Computed values

NaSm3SiS7 (P63), (11-20) surface, ending in half a plane of Na2Si2S2 over 2 S, from the bulk band edges by r²SCAN (remark: 4f levels left out) => surface ionisation energy 5.82 eV
Ba4Ga4SnSe12(001) surface (P-42_1c), outermost layer 2 Se, subsurface 2 Se, from the bulk band edges by HSE06 => surface ionisation energy 6.26 eV
BaAu2SnS4(010) surface (C222_1), outermost layer Ba, subsurface 2 S, from the bulk band edges by r2SCAN+rVV10 => surface ionisation energy 3.33 eV
Ba3Fe2O6(001) surface (I4/mmm) by r²SCAN => surface ionisation energy 3.28 eV